- CaPd2Pt (space group R-3m): r2SCAN Im ε_inter at ħω = 3 eV 9.7, Im ε_inter at ħω = 5 eV 5.1